We ran PET-OMat-S (machine-learned potential) on HfGeW2O10 in Pmm2 and found that its unit cell volume is 183.2 Å³ and its number of atoms in the cell is 14.
When Hg4CdSe2Te3 in R3m is calculated with MACE-MPA-0 (machine-learned potential), the unit cell volume (hexagonal axes, 30 atoms) is 1034 Å³ and the volume per atom is 34.46 Å³.
We ran DFT-PBEsol on PdCdCu3 in C2/c and found that its unit cell volume is 270.2 Å³ and its number of formula units Z is 4.
When Hf3PtS8 in P2/m is calculated with PBE+D3(BJ), the unit cell volume (Z = 1) is 249.1 Å³.
We ran HSEsol on BaBeSi2Te6 in P1 and found that its unit cell volume (10 atoms) is 318.3 Å³ and its volume per atom is 31.83 Å³.
We ran DFT-r2SCAN on Cu2HgSiSe4 in I-42m and found that its unit cell volume (Z = 2) is 360.3 Å³ and its volume per atom is 22.52 Å³.
We ran DFT-PBE on La2PdCoSi4 in Amm2 and found that its unit cell volume is 306.7 Å³, its number of atoms in the cell is 16 and its volume per atom is 19.17 Å³.
When AgAlSe2O8 in C2/m is calculated with DFT-r2SCAN, the unit cell volume (Z = 2) is 311.3 Å³.